compound & symmetry & theory & remark & result \\
\hline
tetragonal Ce$_3$ZrO$_8$ & P4/mmm, No. 123 & PBE & - & conventional cell volume (Z = 1) 155.7 Å³ \\
hexagonal Ca$_2$CrAl$_3$ & P6$_3$/mmc, No. 194 & r2SCAN & - & conventional cell volume (12 atoms) 256.9 Å³ \\
triclinic Cd$_2$SiGeP$_2$As$_2$ & P1, No. 1 & SevenNet-l3i5 (machine-learned potential) & - & conventional cell volume 192.3 Å³; number of formula units Z 1; volume per atom 24.04 Å³ \\
trigonal barium iodide & P$\bar{3}$m1, No. 164 & optB86b-vdW & - & conventional cell volume 151.4 Å³; number of atoms in the cell 3 \\
RbCl2F & P4/mmm & BEEF-vdW & - & conventional cell volume (Z = 1) 117.0 Å³; volume per atom 29.26 Å³ \\
orthorhombic SnC$_2$O$_6$ & C222, No. 21 & PBEsol & - & conventional cell volume 216.0 Å³; number of atoms in the cell 18; volume per atom 12.00 Å³ \\
tetragonal BaSc$_2$HfO$_6$ & P4/mmm, No. 123 & PBEsol & - & conventional cell volume 126.6 Å³; number of atoms in the cell 10 \\
hexagonal ZrNi$_2$In$_3$ & P6/mmm, No. 191 & LDA & - & conventional cell volume (6 atoms) 104.6 Å³ \\
trigonal BaHfP$_2$O$_8$ & P$\bar{3}$m1, No. 164 & HSE06 & - & conventional cell volume 182.2 Å³; number of atoms in the cell 12 \\
monoclinic K$_2$ScF$_5$ & C2/m, No. 12 & r2SCAN & - & conventional cell volume 503.0 Å³; number of formula units Z 4 \\
cubic LaMn$_2$ & Fd$\bar{3}$m, No. 227 & PBEsol & not the ground state & conventional cell volume 399.6 Å³; number of atoms in the cell 24 \\
rock-salt BaS & Fm-3m & PBE & - & conventional cell volume (Z = 4) 265.4 Å³; volume per atom 33.17 Å³ \\
trigonal ordered BiTe$_{0.5}$Se$_{2.5}$ & P$\bar{3}$m1, No. 164 & r2SCAN+rVV10 & - & conventional cell volume (72 atoms) 2046 Å³ \\
trigonal TiSTe & P$\bar{3}$m1, No. 164 & PBE+D3(BJ) & - & conventional cell volume 133.4 Å³; number of formula units Z 2 \\
rhombohedral Ga$_2$Al$_2$AsSb$_3$ & R3m, No. 160 & LDA & - & conventional cell volume (hexagonal axes) 637.7 Å³; number of formula units Z 3 \\
tetragonal Zr$_2$SnAsTe$_2$ & P$\bar{4}$m2, No. 115 & HSE06+D3(BJ) & - & conventional cell volume 131.0 Å³; number of formula units Z 1 \\
Hf3ZrN4 & Pmmm & BLYP & - & conventional cell volume 97.60 Å³; number of formula units Z 1 \\
cubic NiAsP & P2$_1$3, No. 198 & OFR2 & - & conventional cell volume 173.5 Å³; number of atoms in the cell 12; volume per atom 14.46 Å³ \\
Na2CdO2 & Pbcn & r2SCAN & - & conventional cell volume (20 atoms) 291.2 Å³ \\
Zr3In2Zn & P4/mmm & PET-OMat-S (machine-learned potential) & - & conventional cell volume 126.0 Å³; number of atoms in the cell 6 \\
triclinic C$_{18}$H$_{10}$S$_4$ & P$\bar{1}$, No. 2 & r2SCAN+D3(BJ) & - & conventional cell volume 384.8 Å³; number of atoms in the cell 32 \\
monoclinic HfSi$_2$O$_6$ & C2, No. 5 & PET-MAD-S 1.6 (machine-learned potential) & - & conventional cell volume 272.6 Å³; number of atoms in the cell 18; volume per atom 15.14 Å³ \\
orthorhombic CaMgCd & Pnma, No. 62 & r2SCAN & - & conventional cell volume (Z = 4) 325.4 Å³; volume per atom 27.12 Å³ \\
ScCoGa2 & Cmcm & r2SCAN & - & conventional cell volume 244.0 Å³; number of atoms in the cell 16 \\
hexagonal Li$_4$BaSr & P6$_3$mc, No. 186 & r2SCAN & - & conventional cell volume 410.8 Å³; number of formula units Z 2; volume per atom 34.23 Å³ \\
tetragonal Hf$_2$VPt & P4/mmm, No. 123 & PBEsol & - & conventional cell volume (4 atoms) 69.34 Å³ \\
orthorhombic Cd$_3$Cu$_5$O$_8$ & Imm2, No. 44 & PBE+D3(BJ) & - & conventional cell volume (Z = 2) 406.0 Å³ \\
monoclinic barium platinate & C2/m, No. 12 & r2SCAN & - & conventional cell volume (Z = 12) 874.8 Å³; volume per atom 14.58 Å³ \\
triclinic CdPbGePAs & P1, No. 1 & r2SCAN & - & conventional cell volume 125.2 Å³; number of atoms in the cell 5 \\
trigonal Mo$_2$TiSiC$_4$ & P3m1, No. 156 & r2SCAN & - & conventional cell volume (Z = 1) 97.57 Å³ \\
ScO2 & C2/m & HSE06 & - & conventional cell volume 125.9 Å³; number of formula units Z 4 \\
Pb2Hg3Zn3S8 & P3m1 & PET-OMAD-S (machine-learned potential) & - & conventional cell volume 393.6 Å³; number of formula units Z 1; volume per atom 24.60 Å³ \\